{"compound": "Tm5ZrMnCo9Si2", "space_group": "P63mc", "method": "PBEsol+DMFT at 600 K with a fixed double counting", "remark": "4f levels left out", "magnetic ions' share of the states at the poorer edge of the gap by DMFT, taken as 0 if there is no gap or a wide band sets it [%]": 0.00}
{"compound": "Co3Ru", "space_group": "P-6m2", "method": "PBEsol+DMFT at 600 K with a fixed double counting", "magnetic ions' share of the states at the poorer edge of the gap by DMFT, taken as 0 if there is no gap or a wide band sets it [%]": 0.00}
{"compound": "Sr2CuF6", "space_group": "Cmce", "system": "double counting: following, bands: r2scan, kelvin: 600", "method": "r²SCAN+DMFT at 600 K", "magnetic ions' share of the states at the poorer edge of the gap by DMFT, taken as 0 if there is no gap or a wide band sets it [%]": 79}
{"compound": "FeBeB", "space_group": "Cmcm", "method": "PBEsol+DMFT at 600 K with a fixed double counting", "magnetic ions' share of the states at the poorer edge of the gap by DMFT, taken as 0 if there is no gap or a wide band sets it [%]": 0.00}
{"compound": "Mn2B3", "space_group": "Cmcm", "method": "r²SCAN+DMFT at 600 K with a fixed double counting", "magnetic ions' share of the states at the poorer edge of the gap by DMFT, taken as 0 if there is no gap or a wide band sets it [%]": 0.00}
{"compound": "ThCoSn", "space_group": "P-62m", "system": "double counting: fixed, bands: pbesol, kelvin: 600", "method": "PBEsol+DMFT at 600 K with a fixed double counting", "magnetic ions' share of the states at the poorer edge of the gap by DMFT, taken as 0 if there is no gap or a wide band sets it [%]": 0.00}
{"compound": "normal spinel CoGa2O4", "method": "PBEsol+DMFT at 600 K", "magnetic ions' share of the states at the poorer edge of the gap by DMFT, taken as 0 if there is no gap or a wide band sets it [%]": 0.00}
{"compound": "CoSn4", "space_group": "Ccce", "method": "PBEsol+DMFT at 600 K with a fixed double counting", "magnetic ions' share of the states at the poorer edge of the gap by DMFT, taken as 0 if there is no gap or a wide band sets it [%]": 0.00}
{"compound": "CoPd6AuSe4S4", "space_group": "P-4", "system": "double counting: fixed, bands: pbesol, kelvin: 600", "method": "PBEsol+DMFT at 600 K with a fixed double counting", "magnetic ions' share of the states at the poorer edge of the gap by DMFT, taken as 0 if there is no gap or a wide band sets it [%]": 0.00}
{"compound": "Mn2NbGa", "space_group": "Fm-3m", "system": "double counting: fixed, bands: r2scan, kelvin: 600", "method": "r²SCAN+DMFT at 600 K with a fixed double counting", "magnetic ions' share of the states at the poorer edge of the gap by DMFT, taken as 0 if there is no gap or a wide band sets it [%]": 0.00}
{"compound": "HfMoMn4Al2", "space_group": "P4/mmm", "system": "double counting: fixed, bands: pbesol, kelvin: 600", "method": "PBEsol+DMFT at 600 K with a fixed double counting", "magnetic ions' share of the states at the poorer edge of the gap by DMFT, taken as 0 if there is no gap or a wide band sets it [%]": 0.00}
{"compound": "Nb4VN6", "space_group": "P-6c2", "system": "double counting: following, bands: r2scan, kelvin: 600", "method": "r²SCAN+DMFT at 600 K", "magnetic ions' share of the states at the poorer edge of the gap by DMFT, taken as 0 if there is no gap or a wide band sets it [%]": 0.00}
{"compound": "tau-MnAl", "space_group": "P4/mmm", "system": "double counting: fixed, kelvin: 600", "method": "r²SCAN+DMFT at 600 K with a fixed double counting", "magnetic ions' share of the states at the poorer edge of the gap by DMFT, taken as 0 if there is no gap or a wide band sets it [%]": 0.00}
{"compound": "Na3Sc2TiSe6", "space_group": "P-3m1", "system": "double counting: fixed, bands: pbesol, kelvin: 600", "method": "PBEsol+DMFT at 600 K with a fixed double counting", "magnetic ions' share of the states at the poorer edge of the gap by DMFT, taken as 0 if there is no gap or a wide band sets it [%]": 0.00}
{"compound": "BaSr2Cu3O6", "space_group": "P6/mmm", "system": "double counting: fixed, kelvin: 600", "method": "r²SCAN+DMFT at 600 K with a fixed double counting", "magnetic ions' share of the states at the poorer edge of the gap by DMFT, taken as 0 if there is no gap or a wide band sets it [%]": 0.00}
{"compound": "Co8GeSi2", "space_group": "Immm", "system": "j: 0.3, double counting: fixed, bands: pbesol, kelvin: 600", "method": "PBEsol+DMFT at 600 K with J = 0.3 eV and a fixed double counting", "magnetic ions' share of the states at the poorer edge of the gap by DMFT, taken as 0 if there is no gap or a wide band sets it [%]": 0.00}
{"compound": "Zr3Cu3O", "space_group": "Fd-3m", "method": "PBEsol+DMFT at 600 K with a fixed double counting", "magnetic ions' share of the states at the poorer edge of the gap by DMFT, taken as 0 if there is no gap or a wide band sets it [%]": 0.00}
{"compound": "inverse spinel NiFe2O4", "space_group": "Imma", "method": "PBEsol+DMFT at 600 K", "magnetic ions' share of the states at the poorer edge of the gap by DMFT, taken as 0 if there is no gap or a wide band sets it [%]": 35}
{"compound": "LiSr4CuNi2N4", "space_group": "Fmmm", "method": "PBEsol+DMFT at 600 K with a fixed double counting", "magnetic ions' share of the states at the poorer edge of the gap by DMFT, taken as 0 if there is no gap or a wide band sets it [%]": 0.00}
{"compound": "Ti4Mn6GeSi", "space_group": "P-3m1", "system": "double counting: fixed, bands: pbesol, kelvin: 600", "method": "PBEsol+DMFT at 600 K with a fixed double counting", "magnetic ions' share of the states at the poorer edge of the gap by DMFT, taken as 0 if there is no gap or a wide band sets it [%]": 0.00}
{"compound": "Sc4ZrV2Fe8", "space_group": "I4_1/a", "system": "double counting: fixed, bands: pbesol, kelvin: 600", "method": "PBEsol+DMFT at 600 K with a fixed double counting", "magnetic ions' share of the states at the poorer edge of the gap by DMFT, taken as 0 if there is no gap or a wide band sets it [%]": 0.00}
{"compound": "CoTiN", "space_group": "P4/nmm", "system": "j: 0.4, double counting: fixed, bands: r2scan, kelvin: 600", "method": "r²SCAN+DMFT at 600 K with J = 0.4 eV and a fixed double counting", "magnetic ions' share of the states at the poorer edge of the gap by DMFT, taken as 0 if there is no gap or a wide band sets it [%]": 0.00}
{"compound": "Co2Be", "space_group": "I4/mcm", "system": "double counting: fixed, bands: pbesol, kelvin: 600", "method": "PBEsol+DMFT at 600 K with a fixed double counting", "magnetic ions' share of the states at the poorer edge of the gap by DMFT, taken as 0 if there is no gap or a wide band sets it [%]": 0.00}
{"compound": "La2NiN2", "space_group": "I4/mmm", "system": "double counting: following, bands: r2scan, kelvin: 600", "method": "r²SCAN+DMFT at 600 K", "magnetic ions' share of the states at the poorer edge of the gap by DMFT, taken as 0 if there is no gap or a wide band sets it [%]": 0.00}
{"compound": "MgMn2SnO6", "space_group": "R3", "system": "double counting: fixed, bands: pbesol, kelvin: 600", "method": "PBEsol+DMFT at 600 K with a fixed double counting", "magnetic ions' share of the states at the poorer edge of the gap by DMFT, taken as 0 if there is no gap or a wide band sets it [%]": 13}
{"compound": "Ti3CrCo6Si2", "space_group": "P3m1", "system": "j: 0.48, double counting: fixed, bands: pbesol, kelvin: 600", "method": "PBEsol+DMFT at 600 K with J = 0.48 eV and a fixed double counting", "magnetic ions' share of the states at the poorer edge of the gap by DMFT, taken as 0 if there is no gap or a wide band sets it [%]": 0.00}
{"compound": "Ti6CN3", "space_group": "P21/m", "method": "r²SCAN+DMFT at 600 K with a fixed double counting", "magnetic ions' share of the states at the poorer edge of the gap by DMFT, taken as 0 if there is no gap or a wide band sets it [%]": 0.00}
{"compound": "MgFe4O5", "space_group": "P-1", "method": "PBEsol+DMFT at 600 K", "magnetic ions' share of the states at the poorer edge of the gap by DMFT, taken as 0 if there is no gap or a wide band sets it [%]": 0.00}
{"compound": "YMn4P2", "space_group": "P42/mnm", "method": "PBEsol+DMFT at 600 K with a fixed double counting", "magnetic ions' share of the states at the poorer edge of the gap by DMFT, taken as 0 if there is no gap or a wide band sets it [%]": 0.00, "mean lasting moment of the Mn atoms by DMFT [μB]": 2.16}
{"compound": "CaMn3Al9", "space_group": "C2/m", "system": "double counting: fixed, kelvin: 600", "method": "r²SCAN+DMFT at 600 K with a fixed double counting", "magnetic ions' share of the states at the poorer edge of the gap by DMFT, taken as 0 if there is no gap or a wide band sets it [%]": 0.00}
{"compound": "Cr2Mn4GeSiC2", "space_group": "I-42m", "method": "r²SCAN+DMFT at 600 K with a fixed double counting", "magnetic ions' share of the states at the poorer edge of the gap by DMFT, taken as 0 if there is no gap or a wide band sets it [%]": 0.00}
{"compound": "Fe3Ni", "space_group": "Fm-3m", "system": "double counting: fixed, bands: r2scan, kelvin: 600", "method": "r²SCAN+DMFT at 600 K with a fixed double counting", "magnetic ions' share of the states at the poorer edge of the gap by DMFT, taken as 0 if there is no gap or a wide band sets it [%]": 0.00, "mean lasting moment of the Fe atoms by DMFT [μB]": 1.95}